DFT results

crystal & symmetry & case & functional & cleavage energy [J/m²] \\
\hline
Sn₃MgO₄ & #12 & atomically thin sheet, 2-layer stack & HSE06+D3 & 0.36 \\
Zr₂Hf₃S₈Te₂ & #8 & atomically thin sheet, 1L nanosheet & HSE06+D3 & 0.22 \\
As2Se3 & P-3m1 & sheet, 1 layer & PET-MAD-S 1.6+D3(BJ) (machine-learned potential) & 0.35 \\
PtLi₂Br₆ & #162 & atomically thin sheet, 1L nanosheet & HSE06+D3 & 0.14 \\
SiSb₂Te₄ & #166 & atomically thin sheet, 2-layer stack & optPBE-vdW & 0.31 \\
ZrSHBr & R3m & sheet, 4 layers & r2SCAN+D3(BJ)-ATM & 0.51 \\
NbZr₂HfS₈ & #12 & atomically thin sheet, 1L nanosheet & rev-vdW-DF2 & 0.36 \\
CdCl₂ & #166 & atomically thin sheet, 1L nanosheet & r2SCAN+D3(BJ) & 0.19 \\
Pt₂SnTiSe₈ & #8 & atomically thin sheet, 3-layer stack & rVV10 & 0.42 \\
NbWS3Se & Pm & sheet, 1 layer & r2SCAN+D3(BJ) & 0.49 \\